Calculated properties

Crystal	Symmetry	Theory	High-frequency dielectric constant	Lowest optical phonon frequency at Γ [cm^-1]	Highest zone-centre phonon wavenumber with the longitudinal-optical (LO) correction [cm^-1]
B<sub>22</sub>P<sub>3</sub>S<sub>4</sub>	P-3m1, #164	DFT-r2SCAN	6.24	77	1082